Calculated properties

With r2SCAN meta-GGA, we obtain for Au13Al2 in P-1 an average volume per atom of 17 Å3/atom.
Calculations on AuZnGe in F-43m with r2SCAN meta-GGA yield a Fermi-level DOS projected onto Au 5d orbitals (per eV per Au atom) of 0.073, a Fermi-level DOS projected onto Zn 3d orbitals (per eV per Zn atom) of 0.009, a Fermi-level DOS projected onto Ge 4s orbitals (per eV per Ge atom) of 0.024 and a Fermi-level DOS projected onto Ge 4p orbitals (per eV per Ge atom) of 0.50.
With r2SCAN meta-GGA, we obtain for CaGa2GeN4 in I-42m (NM calculation) an average volume per atom of 12 Å3/atom.
Calculations on rock-salt calcium polonide with HSE06+D3 yield a theoretical Eg of 1.9 eV.
With r2SCAN meta-GGA, we obtain for MoIr2Cu in P4/mmm a product of resistivity and electron mean free path in the ab plane of 5.122 10⁻¹⁶ Ω m² and a ρλ figure of merit for c-axis transport of 7.340 10⁻¹⁶ Ω m².
Calculations on C4H6BF4LiO2 in P212121 with r2SCAN+rVV10 yield a dNN(H–C) of 1.08 angstrom, a dNN(C–O) of 1.22 angstrom, a dNN(B–F) of 1.37 angstrom and a dNN(Li–O) of 1.86 angstrom.
Calculations on La3InSe6 in Cmc21 with r2SCAN+rVV10 and r2SCAN (remark: signs depend on the cell's orientation) yield a piezoelectric strain constant d15 of 3.2 pC/N, a piezoelectric strain constant d24 of 1.1 pC/N, a piezoelectric strain constant d31 of 0.0 pC/N, a piezoelectric strain constant d32 of -1.3 pC/N and a piezoelectric strain constant d33 of 1.0 pC/N.
With r2SCAN shifted to the HSE06 gap, we obtain for Li8TaO6 in P-1 a theoretical offset of the absorption onset above the band gap of 0.27 eV, a direct-transition absorption onset at α = 10 × 10⁴ cm⁻¹ of 2.75 eV, an α_direct at λ = 589 nm of 4.0 per μm and an ideal solar conversion efficiency of a 0.5 micron thick PV cell without phonon-assisted absorption of 17.7 %.
Calculations on Ra2LuMoO6 in Immm with r2SCAN+U yield a valence-band separation Ev1 − Ev2 within the VBM spin channel of 1.81 eV.
With r2SCAN meta-GGA, we obtain for Ca2Pd21Si6 in Fm-3m a modulus of rigidity (G) of 45.4 GPa, a Young's modulus (Y) of 124 GPa, a negative ratio of transverse to axial strain of 0.37, a density of 9.19 g/cm3, a bulk modulus B of 157 GPa and a universal elastic anisotropy (AU) of 0.01.
With r2SCAN+rVV10, we obtain for Sr2PdSi in R3m a principal EFG component Vzz at the Pd site of 11.4 ×10²¹ V/m², a palladium electric field gradient (EFG) asymmetry parameter of 0.00, a Pd quadrupolar coupling constant CQ (absolute value) of 182 MHz, a max. NQR freq. (Pd) of 54.6 MHz, a principal EFG component Vzz at the Si site of 0.81 ×10²¹ V/m² and a silicon electric field gradient (EFG) asymmetry parameter of 0.00.
With r2SCAN meta-GGA, we obtain for TaMnCo2 in Fm-3m a density of 11.16 g/cm3, an energy relative to competing phases of -88 meV atom⁻¹, an E_coh of 5.45 eV atom⁻¹ and a total density of states (TDOS) at EF of 0.49 per eV per atom.
With r2SCAN meta-GGA, we obtain for Sr2CaAl in P4mm a formation energy of -0.1 eV atom⁻¹.
Calculations on Ba3Sb2O in Pbam with r2SCAN + SOC (remark: The undoped crystal's own electrons and holes change the coefficient by 10 μV/K or more up to 10¹⁸ per cm³ at 600 K and up to 10¹⁹ at 900 K, and the second set's often at heavier doping and lower temperature too. Those values, of which some even have their sign reversed, hang on the gap, and on giving electrons and holes the same relaxation time. r2SCAN usually makes a gap too narrow. HSE06 gives these bands a gap of 0.90 eV) yield a Seebeck coefficient Sc of the undoped material at 300 K of 312 μV/K, a Seebeck coefficient Sc of the undoped material at 600 K of 241 μV/K and a Seebeck coefficient Sc of the undoped material at 900 K of 204 μV/K.
Calculations on Ba3GaAlSi2 in Imm2 with r2SCAN meta-GGA yield an optical absorption per unit volume of a small spherical particle in water between 400 and 700 nm of 12 μm²/μm³ and an optical absorption per unit volume of a small spherical particle in water between 700 and 1350 nm of 4.7 μm²/μm³.
With HSE06 hybrid DFT, we obtain for Sc2W3O12 in Pbcn a theoretical Eg of 5.8 eV.
With WC, we obtain for ZrCo2P2 in I4/mmm a near-Fermi-level density of states (DOS, window half-width ≈ 0.2 eV) of 0.486 states/eV per atom, a spin polarization near the Fermi level of 2.09 %, a maximum spin magnetic moment on a single atom of 0.471 μ_B, a magnetocrystalline anisotropy energy (MAE, easy axis positive) of 0.027 meV atom⁻¹, a MAE per unit volume (positive for easy-axis anisotropy) of 0.347 MJ/m³ and an orbital moment of the most magnetic element of 0.021 μ_B.
With r2SCAN meta-GGA, we obtain for the Sr2NiScPO3 (001) surface in P4/nmm (O-terminated, with Sr beneath) a Δz of surface O (positive away from the slab center) of -0.02 angstrom.
Calculations on La2CuCrO6 in P-1 with r2SCAN+U yield a bulk modulus of 156 GPa.
Calculations on Nb3Co3C in Fd-3m with r2SCAN meta-GGA yield a modulus of rigidity (G) of 88 GPa.
With DFT-LDA, we obtain for WRu2In in Fm-3m a near-Fermi-level density of states (DOS, window half-width ≈ 0.4 eV) of 1.190 states/eV per atom.
Calculations on LaPtPb2Si in I4mm (+1.2% uniaxial strain along [110]) with optB88-vdW yield a near-Fermi-level density of states (DOS, window half-width ≈ 0.2 eV) of 0.389 states/eV per atom, an energy relative to the unstrained structure of 0.595 meV atom⁻¹ and a uniaxial normal stress (compression negative) of 0.563 GPa.
Calculations on Cu2Cr3HfSe8 in R-3m with r2SCAN meta-GGA yield a product of resistivity and electron mean free path along the least favourable axis of 45.2 ×10⁻¹⁶ Ω m² and a spin polarisation of the current of 30 %.
With r2SCAN meta-GGA, we obtain for BaAgF4 in I4/mcm an electron effective mass in the ab plane of 25 mₑ.